DFT results

β-Al$_2$TiO$_5$ (Cmcm), uniaxial strain ∥ [001]: +2% by GLLB-SC → computed E$_g$ (direct) 5.385 eV